DFT results

Compound & Space group & Functional & Result & lab value \\
\hline
Rb2ZrAt6 & Fm-3m & r2SCAN+rVV10 & calculated minimum direct band gap 1.57 eV; calculated SOC-corrected band gap 1.07 eV; calculated min. direct gap (incl. SOC) 1.07 eV & - \\
CsCl-type CsBr & - & B3LYP & calculated minimum direct band gap 5.62 eV & band gap = 7.3 eV \\
PdAg3Cl7 & Cm, #8 & r2SCAN+rVV10 & calculated minimum direct band gap 0.48 eV & - \\
URaSi2O8 & Cmcm, #63 & DFT-HSE06 & calculated minimum direct band gap 4.63 eV; calculated SOC-corrected band gap 4.37 eV; calculated min. direct gap (incl. SOC) 4.37 eV & - \\
WUCd2O8 & Cmmm, #65 & DFT-HSE06 & calculated minimum direct band gap 3.48 eV; calculated SOC-corrected band gap 3.15 eV; calculated min. direct gap (incl. SOC) 3.25 eV & - \\
RuH2Cl6 & C2/c, #15 & DFT-HSE06 & calculated minimum direct band gap 1.48 eV & - \\
AuCsP & Cmce, #64 & DFT-HSE06 & calculated minimum direct band gap 1.97 eV; calculated SOC-corrected band gap 1.37 eV & - \\
C16H12AgClN2O4S & P-1, #2 & DFT-HSE06 & calculated minimum direct band gap 3.79 eV; calculated SOC-corrected band gap 3.75 eV & - \\
Rh2VScSb2 & Pmn2_1, #31 & DFT-HSE06 & calculated minimum direct band gap 1.23 eV; calculated SOC-corrected band gap 0.81 eV; calculated min. direct gap (incl. SOC) 1.22 eV & - \\
C12H16CaK2N12O16 & C2/m, #12 & DFT-HSE06 & calculated minimum direct band gap 6.26 eV; calculated SOC-corrected band gap 6.19 eV & - \\
ZrPbO3 & Amm2, #38 & GW (G0W0@r2SCAN) & calculated minimum direct band gap 4.27 eV; quasiparticle residue at the top of the valence band 0.77; spectral weight of the quasiparticle peak at the CBM 0.83; calculated SOC-corrected band gap 3.72 eV; calculated min. direct gap (incl. SOC) 4.00 eV & - \\
C4H14Cl4CuN2 & P2_1/c, #14 & DFT-HSE06 & calculated minimum direct band gap 3.33 eV & - \\
PuI2Cl & Immm, #71 & r2SCAN+rVV10 & calculated minimum direct band gap 0.89 eV; calculated SOC-corrected band gap 0.67 eV & - \\
AgGa(SO4)2 & C2/m & DFT-HSE06 & calculated minimum direct band gap 5.06 eV & - \\
PdLi2NaCl6 & P1, #1 & DFT-HSE06 & calculated minimum direct band gap 1.89 eV & - \\
zincblende AlP & F-43m, #216 & DFT-r2SCAN & calculated minimum direct band gap 3.89 eV & smallest direct gap = 3.62 eV (zincblende, 300 K, excitonic gap, photoluminescence) \\